- amorphous Ga65Zn35 oxide: r²SCAN+rVV10 (remark: a learned potential made the glass) material density 5.271 g cm⁻³, Young modulus 101.008 GPa, avg. CN of cations 4.322, mean bond distance 1.909 Å, per-atom formation energy -1.868 eV/atom
- Ba$_2$HgTeO$_6$ in Fm-3m, #225: r²SCAN+rVV10 D$_{calc}$ 7.75 g cm⁻³, energy of cohesion 4.48 eV/atom
- Mg$_4$HgO$_5$ in R-3m, #166: r²SCAN+rVV10 D$_{calc}$ 5.91 g cm⁻³, energy relative to the most stable decomposition products 22 meV/atom, energy of cohesion 4.71 eV/atom
- MgScAlSiN$_4$ in Pc, #7: r2SCAN D$_{calc}$ 3.29 g cm⁻³, energy relative to the most stable decomposition products 100 meV/atom, energy of cohesion 5.68 eV/atom
- orthorhombic Cu$_8$SiSe$_6$: r2SCAN D$_{calc}$ 6.31 g cm⁻³; vs measured: Cu8SiSe6 (cubic, F-43m): density 6.37 g/cm³ (X-ray density)
- vlasovite (Na$_2$ZrSi$_4$O$_{11}$) in C2/c, #15: r2SCAN D$_{calc}$ 2.99 g cm⁻³; vs measured: density 2.97 g/cm³ (vlasovite)
- In$_3$AlP$_4$ in P-43m, #215: r2SCAN D$_{calc}$ 4.23 g cm⁻³, energy relative to the most stable decomposition products 9 meV/atom, energy of cohesion 3.50 eV/atom
- CaAg3Ti4O12 in Im-3: r2SCAN D$_{calc}$ 5.70 g cm⁻³, energy of cohesion 5.56 eV/atom
- Au$_2$IrWSe$_6$ in P2$_1$/m, #11, no spin: r²SCAN+rVV10 D$_{calc}$ 9.20 g cm⁻³, energy of cohesion 4.24 eV/atom, total DOS at the Fermi energy 0.21 per eV per atom
- Na$_2$Ag$_3$F$_4$Br in Cm, #8: r2SCAN D$_{calc}$ 5.397 g cm⁻³, nearest-neighbor distance averaged over all atoms 2.279 Å, unit cell dimension a 10.88 Å, unit-cell parameter b 5.385 Å, cell parameter along the c axis 7.332 Å, interaxial angle β in the conventional cell 131.2 °
- Ti$_7$Ta$_8$SnC$_{16}$ in P-1, #2: r2SCAN D$_{calc}$ 10.03 g cm⁻³, energy relative to the most stable decomposition products 153 meV/atom, energy of cohesion 7.61 eV/atom, total DOS at the Fermi energy 0.29 per eV per atom
- ScB$_4$ in P4/mbm, #127: r2SCAN D$_{calc}$ 3.12 g cm⁻³, energy relative to the most stable decomposition products 24 meV/atom, energy of cohesion 6.29 eV/atom, total DOS at the Fermi energy 0.11 per eV per atom
- In$_{22.1}$Sn$_{7.9}$Mg$_{7.5}$Si$_2$O$_{60.5}$ glass: r²SCAN+rVV10 (remark: a learned potential made the glass) material density 6.10 g cm⁻³
- WTiAl10 in P312: r2SCAN D$_{calc}$ 4.480 g cm⁻³, nearest-neighbor distance averaged over all atoms 2.757 Å, unit cell dimension a 4.897 Å, cell parameter along the c axis 8.953 Å, mean distance between the titanium site and the 12 closest atoms 2.808 Å
- α-Ga$_4$GeO$_8$: r2SCAN D$_{calc}$ 5.65 g cm⁻³, energy relative to the most stable decomposition products 1 meV/atom, energy of cohesion 4.94 eV/atom
- Nb$_3$P in I-4, #82: r2SCAN D$_{calc}$ 7.80 g cm⁻³, energy relative to the most stable decomposition products 28 meV/atom, energy of cohesion 6.37 eV/atom, total DOS at the Fermi energy 0.65 per eV per atom; vs measured: Nb3P (P42/n): density 7.875 g/cm³ (X-ray)
- In2Ge2O7 in Fd-3m: r2SCAN D$_{calc}$ 7.00 g cm⁻³, energy relative to the most stable decomposition products -8 meV/atom, energy of cohesion 4.79 eV/atom
- La$_{21.4}$Hf$_{15.5}$O$_{63.1}$ glass: r²SCAN+rVV10 (remark: a learned potential made the glass) material density 7.42 g cm⁻³
- Ga$_2$SnO$_4$ in Ama2, #40: r2SCAN D$_{calc}$ 5.12 g cm⁻³, energy relative to the most stable decomposition products 69 meV/atom, energy of cohesion 4.72 eV/atom
- BiTi$_2$O$_6$ in P-1, #2: r²SCAN+rVV10 D$_{calc}$ 6.44 g cm⁻³, energy relative to the most stable decomposition products 41 meV/atom, energy of cohesion 5.89 eV/atom
- HfReSn$_2$S$_8$ in C2/m, #12: r2SCAN D$_{calc}$ 5.161 g cm⁻³, nearest-neighbor distance averaged over all atoms 2.461 Å, unit cell dimension a 12.59 Å, unit-cell parameter b 7.451 Å, cell parameter along the c axis 7.008 Å, interaxial angle β in the conventional cell 122.8 °
- Si$_{22.5}$Ca$_{14}$Al$_{3.6}$O$_{50.9}$N$_9$ glass: r²SCAN+rVV10 (remark: a learned potential made the glass) material density 2.789 g cm⁻³, Young modulus 88.036 GPa, avg. CN of cations 4.732, mean bond distance 2.007 Å, per-atom formation energy -2.865 eV/atom
- La$_4$O$_5$ in P-3m1, #164: r2SCAN D$_{calc}$ 6.32 g cm⁻³, energy of cohesion 6.72 eV/atom
- SrCaPb$_2$TeSe$_2$S in Pm, #6: HSE06 D$_{calc}$ 5.979 g cm⁻³, nearest-neighbor distance averaged over all atoms 3.000 Å, unit cell dimension a 7.581 Å, unit-cell parameter b 4.371 Å, cell parameter along the c axis 7.637 Å, interaxial angle β in the conventional cell 109.3 °